{"formula": "cubic BrIrTe", "sg": "F-43m, cubic", "xc": "r2SCAN+D4", "total moment μ_tot [μB per formula unit]": 0.00}